Simulation summary

CoMn$_{2}$F$_{6}$ (cobalt manganese fluoride) (#162), transition: Curie; PBE force theorem, Monte Carlo; Curie temperature T$_{C}$ from force-theorem exchange parameters: 268 K
Heusler Co$_{2}$TaGa, transition: Curie; PBE force theorem, Monte Carlo; Curie temperature T$_{C}$ from force-theorem exchange parameters: 357 K
Fe-Ga-Al compound Fe$_{6}$GaAl (#123), transition: Curie; PBE force theorem, Monte Carlo; Curie temperature T$_{C}$ from force-theorem exchange parameters: 1309 K